crystal & symmetry & theory & result \\
\hline
Mn$_4$Ta$_5$P$_4$ & I4/m, tetragonal & DFT (r2SCAN) & energy above hull (E$_{hull}$) 21 meV/atom; atomisation energy per atom 5.81 eV atom⁻¹; electronic DOS g(E$_F$) 0.49 per eV per atom; bare Sommerfeld coefficient 15.1 mJ/(mol K²); density 11.76 g/cm3; ΔE$_f$ with SOC -0.714 eV atom⁻¹ \\
FeVTi$_2$ & P4/mmm, tetragonal & DFT (r2SCAN) & energy above hull (E$_{hull}$) 18 meV/atom; atomisation energy per atom 4.78 eV atom⁻¹; electronic DOS g(E$_F$) 0.74 per eV per atom; bare Sommerfeld coefficient 7.00 mJ/(mol K²); density 5.87 g/cm3 \\
V$_2$LiK$_3$Cl$_9$ & C2/m, monoclinic & r2SCAN+U & energy above hull (E$_{hull}$) 33 meV/atom; electronic DOS g(E$_F$) 0.26 per eV per atom; bare Sommerfeld coefficient 9.0 mJ/(mol K²); density 2.52 g/cm3 \\
PtMnCdO$_6$ & P-31c, trigonal & DFT (r2SCAN) & energy above hull (E$_{hull}$) 119 meV/atom; atomisation energy per atom 4.10 eV atom⁻¹; electronic DOS g(E$_F$) 0.32 per eV per atom; bare Sommerfeld coefficient 6.75 mJ/(mol K²); density 7.27 g/cm3; ΔE$_f$ with SOC -1.107 eV atom⁻¹ \\
Mg$_2$BaSi$_2$ & I4/mmm, tetragonal & DFT (r2SCAN) & energy above hull (E$_{hull}$) 0.0 meV/atom; atomisation energy per atom 3.36 eV atom⁻¹; electronic DOS g(E$_F$) 0.15 per eV per atom; bare Sommerfeld coefficient 1.80 mJ/(mol K²); density 3.37 g/cm3 \\
Y$_2$CTe & R3m, rhombohedral & DFT (r2SCAN) & energy above hull (E$_{hull}$) 53 meV/atom; atomisation energy per atom 5.57 eV atom⁻¹; electronic DOS g(E$_F$) 0.04 per eV per atom; bare Sommerfeld coefficient 0.36 mJ/(mol K²); density 5.87 g/cm3; ΔE$_f$ with SOC -1.035 eV atom⁻¹ \\
Sc$_2$ZnTe$_4$ spinel & - & r2SCAN+rVV10 & energy above hull (E$_{hull}$) 17 meV/atom; atomisation energy per atom 4.04 eV atom⁻¹; electronic DOS g(E$_F$) 0.03 per eV per atom; bare Sommerfeld coefficient 0.56 mJ/(mol K²); density 5.34 g/cm3; ΔE$_f$ with SOC -1.157 eV atom⁻¹ \\
Ni6RhZn2 & C2/m & DFT (r2SCAN) & energy above hull (E$_{hull}$) 72 meV/atom; atomisation energy per atom 4.13 eV atom⁻¹; electronic DOS g(E$_F$) 0.86 per eV per atom; bare Sommerfeld coefficient 18.18 mJ/(mol K²); density 9.47 g/cm3 \\
Bi$_4$Sc$_5$ & I4/m, tetragonal & r2SCAN+rVV10 & energy above hull (E$_{hull}$) 112 meV/atom; atomisation energy per atom 4.17 eV atom⁻¹; electronic DOS g(E$_F$) 0.48 per eV per atom; bare Sommerfeld coefficient 10.26 mJ/(mol K²); density 6.64 g/cm3; ΔE$_f$ with SOC -0.669 eV atom⁻¹ \\
Co$_2$Sr$_2$Ge$_2$N & C2/m, monoclinic & DFT (r2SCAN) & energy above hull (E$_{hull}$) 18 meV/atom; atomisation energy per atom 4.17 eV atom⁻¹; electronic DOS g(E$_F$) 0.50 per eV per atom; bare Sommerfeld coefficient 8.26 mJ/(mol K²); density 5.72 g/cm3 \\
SnSrS$_2$F & P4/nmm, tetragonal & DFT (r2SCAN) & energy above hull (E$_{hull}$) 81 meV/atom; atomisation energy per atom 4.33 eV atom⁻¹; electronic DOS g(E$_F$) 0.18 per eV per atom; bare Sommerfeld coefficient 2.10 mJ/(mol K²); density 4.50 g/cm3; ΔE$_f$ with SOC -1.957 eV atom⁻¹ \\
BaCaAl4 & P-3m1 & DFT (r2SCAN) & energy above hull (E$_{hull}$) 70 meV/atom; atomisation energy per atom 3.34 eV atom⁻¹; electronic DOS g(E$_F$) 0.49 per eV per atom; bare Sommerfeld coefficient 6.96 mJ/(mol K²); density 3.35 g/cm3 \\
PdInGa4 & I4/mcm & DFT (r2SCAN) & energy above hull (E$_{hull}$) 68 meV/atom; atomisation energy per atom 3.15 eV atom⁻¹; electronic DOS g(E$_F$) 0.25 per eV per atom; bare Sommerfeld coefficient 3.60 mJ/(mol K²); density 7.46 g/cm3 \\
Mo$_5$VGe$_2$ & P-4m2, tetragonal & DFT (r2SCAN) & energy above hull (E$_{hull}$) 0.0 meV/atom; atomisation energy per atom 5.30 eV atom⁻¹; electronic DOS g(E$_F$) 0.51 per eV per atom; bare Sommerfeld coefficient 9.68 mJ/(mol K²); density 9.53 g/cm3 \\
Ga$_{12}$PdY$_3$ & P4/mmm, tetragonal & DFT (r2SCAN) & energy above hull (E$_{hull}$) 102 meV/atom; atomisation energy per atom 3.60 eV atom⁻¹; electronic DOS g(E$_F$) 0.35 per eV per atom; bare Sommerfeld coefficient 13.3 mJ/(mol K²); density 6.82 g/cm3 \\
Y2Fe3Si5 & Ibam & DFT (r2SCAN) & energy above hull (E$_{hull}$) 9 meV/atom; atomisation energy per atom 5.11 eV atom⁻¹; electronic DOS g(E$_F$) 0.29 per eV per atom; bare Sommerfeld coefficient 6.9 mJ/(mol K²); density 5.38 g/cm3 \\